DFT results

Within DFT (r2SCAN), La3N2Cl (P63/mmc) is found to have an energy above hull of 0.0 meV/atom, a cohesive energy of 5.53 eV/atom, a states at Fermi level of 0.41 per eV per atom, an unenhanced Sommerfeld coefficient of 5.82 mJ/(mol K²) and a density of 6.31 g/cm³.

Within r²SCAN+U, Li5Ni4CoO10 (C2/m) is found to have an energy above hull of 24 meV/atom, a states at Fermi level of 0.28 per eV per atom, an unenhanced Sommerfeld coefficient of 13.4 mJ/(mol K²) and a density of 4.89 g/cm³. Experimentally, LiNi0.8Co0.2O2 (alloy, α-NaFeO2 type, R-3m) has a density of 4.8 g/cm³ (dense PLD film grown above 400 °C).

Y4Mg3Bi (R-3m) was studied in DFT (r2SCAN), where its energy above hull equals 80 meV/atom, its cohesive energy equals 3.27 eV/atom, its states at Fermi level equals 0.70 per eV per atom, its unenhanced Sommerfeld coefficient equals 13.20 mJ/(mol K²), its density equals 4.82 g/cm³ and its formation energy with spin-orbit coupling equals -0.275 eV/atom.

PdSnSe (Pca2_1) was studied in DFT (r2SCAN), where its energy above hull equals 0.0 meV/atom, its cohesive energy equals 3.82 eV/atom, its states at Fermi level equals 0.05 per eV per atom, its unenhanced Sommerfeld coefficient equals 0.36 mJ/(mol K²), its density equals 7.97 g/cm³ and its formation energy with spin-orbit coupling equals -0.517 eV/atom.

Y2NiPtGa4 (Amm2) was studied in DFT (r2SCAN), where its energy above hull equals 19 meV/atom, its cohesive energy equals 4.58 eV/atom, its states at Fermi level equals 0.36 per eV per atom, its unenhanced Sommerfeld coefficient equals 6.80 mJ/(mol K²), its density equals 8.30 g/cm³ and its formation energy with spin-orbit coupling equals -0.841 eV/atom.

Within DFT (r2SCAN), Ni2Pt (Immm) is found to have an energy above hull of 15 meV/atom, a cohesive energy of 5.08 eV/atom, a states at Fermi level of 1.12 per eV per atom, an unenhanced Sommerfeld coefficient of 7.92 mJ/(mol K²), a density of 14.04 g/cm³ and a formation energy with spin-orbit coupling of -0.087 eV/atom.

HfRh3Zn2 (P-3m1) was studied in DFT (r2SCAN), where its energy above hull equals 4 meV/atom, its cohesive energy equals 5.04 eV/atom, its states at Fermi level equals 0.28 per eV per atom, its unenhanced Sommerfeld coefficient equals 3.90 mJ/(mol K²), its density equals 11.81 g/cm³ and its formation energy with spin-orbit coupling equals -0.769 eV/atom.

Within DFT (r2SCAN), MoNiRu (P21/m) is found to have an energy above hull of 22 meV/atom, a cohesive energy of 5.55 eV/atom, a states at Fermi level of 0.77 per eV per atom, an unenhanced Sommerfeld coefficient of 5.43 mJ/(mol K²) and a density of 10.74 g/cm³.

Within DFT (r2SCAN), BaPtGaAl2 (I4mm) is found to have an energy above hull of 73 meV/atom, a cohesive energy of 4.29 eV/atom, a states at Fermi level of 0.40 per eV per atom, an unenhanced Sommerfeld coefficient of 4.75 mJ/(mol K²), a density of 6.96 g/cm³ and a formation energy with spin-orbit coupling of -0.729 eV/atom.

Within DFT (r2SCAN), HfZrFeRu (F-43m) is found to have an energy above hull of 93 meV/atom, a cohesive energy of 6.17 eV/atom, a states at Fermi level of 0.36 per eV per atom, an unenhanced Sommerfeld coefficient of 3.40 mJ/(mol K²), a density of 10.72 g/cm³ and a formation energy with spin-orbit coupling of -0.420 eV/atom.

Within DFT (r2SCAN), Li5Pd6Sn (Cmmm) is found to have an energy above hull of 0.0 meV/atom, a cohesive energy of 3.48 eV/atom, a states at Fermi level of 0.22 per eV per atom, an unenhanced Sommerfeld coefficient of 6.2 mJ/(mol K²), a density of 7.92 g/cm³ and a formation energy with spin-orbit coupling of -0.498 eV/atom.

Within r²SCAN+rVV10, Bi5S7 (C2/m) is found to have an energy above hull of 69 meV/atom, a cohesive energy of 3.23 eV/atom, a states at Fermi level of 0.31 per eV per atom, an unenhanced Sommerfeld coefficient of 8.9 mJ/(mol K²), a density of 6.84 g/cm³ and a formation energy with spin-orbit coupling of -0.277 eV/atom.

MoNi4Pt3 (Immm) was studied in DFT (r2SCAN), where its energy above hull equals 97 meV/atom, its cohesive energy equals 5.25 eV/atom, its states at Fermi level equals 1.26 per eV per atom, its unenhanced Sommerfeld coefficient equals 23.68 mJ/(mol K²), its density equals 14.56 g/cm³ and its formation energy with spin-orbit coupling equals -0.092 eV/atom.

Within DFT (r2SCAN), Pd2CuIn (I4/mmm) is found to have an energy above hull of 0.0 meV/atom, a cohesive energy of 4.07 eV/atom, a states at Fermi level of 0.24 per eV per atom, an unenhanced Sommerfeld coefficient of 2.24 mJ/(mol K²) and a density of 10.67 g/cm³.

Within DFT (r2SCAN), HfFeAs (Pnma) is found to have an energy above hull of 103 meV/atom, a cohesive energy of 5.30 eV/atom, a states at Fermi level of 0.39 per eV per atom, an unenhanced Sommerfeld coefficient of 2.76 mJ/(mol K²), a density of 11.04 g/cm³ and a formation energy with spin-orbit coupling of -0.664 eV/atom.

Within r²SCAN+rVV10, Fr2YbInI6 (Fm-3m) is found to have an energy above hull of 26 meV/atom, a states at Fermi level of 0.68 per eV per atom, an unenhanced Sommerfeld coefficient of 16.0 mJ/(mol K²), a density of 5.36 g/cm³ and a formation energy with spin-orbit coupling of -1.380 eV/atom.

Ba4RhAu2 (C2/m) was studied in DFT (r2SCAN), where its energy above hull equals 58 meV/atom, its cohesive energy equals 3.41 eV/atom, its states at Fermi level equals 0.73 per eV per atom, its unenhanced Sommerfeld coefficient equals 11.97 mJ/(mol K²), its density equals 6.35 g/cm³ and its formation energy with spin-orbit coupling equals -0.477 eV/atom.

Sc4TcTl3 (P4/mmm) was studied in DFT (r2SCAN), where its energy above hull equals 0.0 meV/atom, its cohesive energy equals 3.94 eV/atom, its states at Fermi level equals 0.60 per eV per atom, its unenhanced Sommerfeld coefficient equals 11.36 mJ/(mol K²), its density equals 8.64 g/cm³ and its formation energy with spin-orbit coupling equals -0.405 eV/atom.

Within DFT (r2SCAN), ordered AgGa0.75Al0.25 (C2/m) is found to have an energy above hull of 75 meV/atom, a cohesive energy of 2.91 eV/atom, a states at Fermi level of 0.30 per eV per atom, an unenhanced Sommerfeld coefficient of 1.42 mJ/(mol K²) and a density of 8.20 g/cm³.

Sr4GeP (P4/mmm) was studied in DFT (r2SCAN), where its energy above hull equals 25 meV/atom, its cohesive energy equals 3.24 eV/atom, its states at Fermi level equals 0.34 per eV per atom, its unenhanced Sommerfeld coefficient equals 4.80 mJ/(mol K²) and its density equals 3.65 g/cm³.

Within DFT (r2SCAN), NiRh2Te4 (C2/m) is found to have an energy above hull of 55 meV/atom, a cohesive energy of 3.88 eV/atom, a states at Fermi level of 0.31 per eV per atom, an unenhanced Sommerfeld coefficient of 5.11 mJ/(mol K²), a density of 8.48 g/cm³ and a formation energy with spin-orbit coupling of -0.354 eV/atom.

Rb2KZnF6 (I4/m) was studied in DFT (r2SCAN), where its energy above hull equals 0.0 meV/atom, its cohesive energy equals 3.53 eV/atom, its states at Fermi level equals 0.73 per eV per atom, its unenhanced Sommerfeld coefficient equals 17.1 mJ/(mol K²) and its density equals 3.78 g/cm³.

Within DFT (r2SCAN), Ru2PdPt9 (P4/mmm) is found to have an energy above hull of 27 meV/atom, a cohesive energy of 5.65 eV/atom, a states at Fermi level of 1.22 per eV per atom, an unenhanced Sommerfeld coefficient of 34.6 mJ/(mol K²), a density of 18.91 g/cm³ and a formation energy with spin-orbit coupling of 0.007 eV/atom.

Within DFT (r2SCAN), Hf3Cu4Ge2 (P-62m) is found to have an energy above hull of 0.0 meV/atom, a cohesive energy of 5.18 eV/atom, a states at Fermi level of 0.32 per eV per atom, an unenhanced Sommerfeld coefficient of 6.84 mJ/(mol K²), a density of 11.21 g/cm³ and a formation energy with spin-orbit coupling of -0.468 eV/atom.